Q: What does HSE06 hybrid DFT give for a randomly mixed alloy of CuAlTe0.75S1.25 in I-42d, #122?
A: The calculated energy gap including spin-orbit interaction is 2.16 eV.

Task: estimate the r2SCAN+rVV10 with HSE06 band edges result for VB2 (10-11) on a CaCd2As2 (0001) substrate (remark: this method failed a lab check: a barrier's change between two metals on one substrate).
Answer: Schottky barrier to the conduction band 0.305 eV and Schottky barrier to the valence band 0.600 eV

Q: What does HSE06 hybrid DFT give for CsK2LaCl6 in R3, #146?
A: The calculated band gap is 6.6 eV.

Task: estimate the r2SCAN meta-GGA result for BaW2P2 in I4/mmm.
Answer: small-sphere absorption in water over the 400–700 nm range 9.7 μm²/μm³ and small-sphere absorption in water over the 700–1350 nm range 4.3 μm²/μm³

Q: What does r2SCAN+rVV10 with HSE06 band edges give for P4/nmm NdOBr(001) on F-43m AlSb(100) (remark: 4f levels left out)?
A: The valence-band offset (film minus the substrate) is -2.63 eV and the conduction-band offset (film minus the substrate) is 1.31 eV.

Q: What does r2SCAN+rVV10 give for RbAgI4 in C2/m, #12?
A: The energy spacing of the two uppermost valence bands is 0.00 eV.

Task: estimate the r2SCAN+SOC result for CaYAuGe in F-43m, #216.
Answer: formation energy per atom -0.8 eV atom⁻¹

Task: estimate the r2SCAN meta-GGA result for EuMnSbF in P4/nmm, #129.
Answer: electric field gradient Vzz at F -0.49 ×10²¹ V/m² and quadrupole asymmetry parameter for fluorine 0.14

Task: estimate the r2SCAN+U shifted to the HSE06 gap result for BaFe2(P2O7)F2 in Pmmn, #59.
Answer: n(0) 1.65, high-frequency dielectric constant ε∞ 2.72, refractive index at a wavelength of 589 nm 1.67, optical birefringence (λ → ∞) 0.023, birefringence value (Δn) at λ = 589 nm 0.025 and Abbe number 61

Task: estimate the r2SCAN meta-GGA result for La2MgAg3Al4 in P-4m2, #115.
Answer: bare Drude plasma energy 4.46 eV, minimum unscreened plasma energy over polarizations 3.77 eV, lowest plasmon frequency 11.84 eV, −ε′/ε″ (633 nm) 0.13, fraction of incident sunlight absorbed by an opaque specimen 40 % and luminous transmittance of a 10 nm thick film 29 %

Task: estimate the HSE06 hybrid DFT result for MgZnW2N4 in P-3m1, #164.
Answer: calculated minimum direct energy gap 2.64 eV, calculated energy gap including spin-orbit interaction 1.22 eV and calculated direct band gap with SOC 2.44 eV

Q: What does r2SCAN meta-GGA give for MgGa2HfO6 in R3, #146?
A: The energy spacing of the two uppermost valence bands is 0.00 eV.

Task: estimate the r2SCAN+rVV10 result for Eu2SeAt2 in R-3m, #166.
Answer: in-plane electron effective mass m*ab 0.36 m_0 and electron effective mass along the c axis 8.5 m_0

Task: estimate the r2SCAN+U+rVV10 result for Cs3Fe2Br9 in P63/mmc, #194 (T/K = 300).
Answer: intragranular κ_lat along the a axis (grain size 100 nm) 0.40 W m⁻¹ K⁻¹, phonon thermal conductivity in the b direction inside one 100 nm grain 0.40 W m⁻¹ K⁻¹ and κL ∥ c (within one 100 nm grain) 0.38 W m⁻¹ K⁻¹

Task: estimate the PBEsol + SOC result for LaPtAuGa2 in P4/nmm, #129.
Answer: Tc (μ* = 0.10) 3.1 K and Tc (μ* = 0.16) 1.7 K

Q: What does r2SCAN meta-GGA give for BaPdZn2Ga in P4/mmm, #123?
A: The unscreened plasma frequency is 3.84 eV, the √⟨v_F²⟩ is 4.66 ×10⁵ m/s, the bulk resistivity × electron mean free path is 17.8 ×10⁻¹⁶ Ω m², the smallest principal plasma frequency is 3.49 eV, the largest principal value of ωp is 4.45 eV and the ρ × λ (best axis) is 13.6 ×10⁻¹⁶ Ω m².

Task: estimate the r2SCAN meta-GGA result for BiPd2O4(100) in P-1, #2 (O termination above BiO).
Answer: work function φ 4.7 eV

Task: estimate the r2SCAN meta-GGA result for Ca3Ir2In3 in Pnma, #62.
Answer: mean Bader charge on calcium atoms 1.38 e, mean Bader charge on iridium atoms -1.80 e and mean Bader charge on indium atoms -0.18 e

Q: What does HSE06 hybrid DFT give for Rb3U3ZrS8 in R-3m?
A: The calculated bandgap Eg for a single spin orientation is 3.21 eV.

Q: What does r2SCAN+SOC give for CdRhSi2 in P4/nmm, #129?
A: The calculated band gap is 0.0 eV.

Q: What does r2SCAN+rVV10 shifted to the HSE06 gap give for CsLaSeS in R3m, #160?
A: The n(0) is 2.18, the high-frequency dielectric constant ε∞ is 4.77, the refractive index at a wavelength of 589 nm is 2.30, the optical birefringence (λ → ∞) is 0.080, the birefringence value (Δn) at λ = 589 nm is 0.105 and the Abbe number is 13.

Q: What does r2SCAN+rVV10 give for BaSnSiS4 in P21/m, #11?
A: The calculated direct band gap with SOC is 2.13 eV.

Q: What does r2SCAN+rVV10 give for 6R-lead diiodide (T/K = 300)?
A: The median heat-carrier MFP is 14 nm, the median group velocity vg of the heat carriers is 1.0 km/s and the median relaxation time of heat-carrying phonons is 12 ps.

Q: What does r2SCAN meta-GGA give for Lu(TeO3)F in P21/m, #11?
A: The NN Te–O separation is 1.84 Å and the NN Lu–F separation is 2.15 Å.